First-principles data

r²SCAN gives Pd12Sn3Sb (space group P4/mmm) a 400–700 nm absorption cross section per volume of a sphere in water in the small-particle limit of 13 μm²/μm³ and a 700–1350 nm absorption cross section per volume of a sphere in water in the small-particle limit of 2.6 μm²/μm³.
HSE06 gives monoclinic CaV$_2$TcO$_8$ (space group C2/m) a theoretical VBM–CBM gap of 2.9 eV.
r²SCAN predicts that tetragonal Sr$_2$Au$_5$Ga$_2$ (space group P4/mmm) has an intraband plasma frequency of 5.23 eV, a Fermi-surface rms average of v$_F$ of 8.35 ×10⁵ m/s, a ρ$_0$ × λ of 16.4 ×10⁻¹⁶ Ω m², an ω$_p$,min of 4.70 eV, a ħω_p (max) of 5.48 eV and a ρ × λ (best axis) of 15.2 ×10⁻¹⁶ Ω m².
r²SCAN predicts that rhombohedral Zr$_4$C$_2$S (space group R$\bar{3}$m) has a modulus of hydrostatic compression of 144 GPa.
r²SCAN+U predicts that triclinic Li$_3$Ni$_2$Fe$_2$O$_8$ (space group P$\bar{1}$) has a ΔE$_{hull}$ of 62 meV atom⁻¹ and a mass density of 4.49 g/cm³.
HSE06 predicts that RbPaH2Cl8 (space group P-1) has a theoretical direct band gap of 4.30 eV, a theoretical E$_g$ (with SOC) of 4.12 eV and a theoretical spin-orbit-corrected direct band-gap energy of 4.12 eV.
r²SCAN predicts that a (010)-oriented surface of monoclinic CaZr$_5$N$_6$ (space group C2/m) (thickness t = 14.6 Å) has a surface energy γ of 3.2 J m⁻².
HSEsol predicts that BaMg2O3 (space group Immm) (-1.5% biaxial strain in the (010) plane) has a theoretical minimum direct band gap of 4.904 eV.
r²SCAN with HSE06 band edges gives largely disordered VZr on amorphous Al2O3 with 7 O/nm² between them (remark: a learned potential made the glass; doubtful) a p-type Schottky barrier height of 4.718 eV.
r²SCAN+rVV10 predicts that a (11$\bar{2}$0)-oriented surface of hexagonal MoRu$_2$Co (space group P$\bar{6}$m2) (thickness t = 4.0 Å) has a N(E) within ~0.2 eV of E$_F$ of 0.753 states/eV per atom, a spin polarisation near the Fermi level of -21.39 % and a highest spin magnetic moment among all atomic sites of 2.130 Bohr magnetons.
DD-RSH-CAM gives Sr on Ca's site in Sr2CaWO6 (space group P21/c) a charge-state transition level (+/0) referenced to the VBM of 1.94 eV and a charge-state transition level (+/0) under the CBM of 4.06 eV.
r²SCAN predicts that monoclinic Ti$_4$BBi (space group P2$_1$/m) has a total magnetic moment per atom of 0.0 μ_B/atom.
strained cells' stresses (r²SCAN+U) gives monoclinic Hg$_2$WO$_4$ (space group C2/c) a longitudinal elastic constant supplied to AMSET of 91 GPa.
G0W0 from HSE06 with spin-orbit coupling gives orthorhombic CdPo (space group Pnnm) (start: HSE06) a G0W0 class margin of 0.12 eV and a signed inversion gap at the G0W0 level (negative when bands are inverted) of -0.12 eV.
HSE06 + spin-orbit coupling predicts that ZnO/Mg0.0625Cd0.125Zn0.8125O on ZnO(0001) has a ΔE$_c$ (second layer relative to the first layer) of -0.210 eV, a theoretical bandgap of the first layer of 2.472 eV and a theoretical bandgap of the second layer of 2.219 eV.
r²SCAN gives CaB4O6F2 (space group P-1) an average self-force constant of Ca of 117 N/m, an average self-force constant of B of 623 N/m, an average self-force constant of O of 466 N/m and an average self-force constant of F of 175 N/m.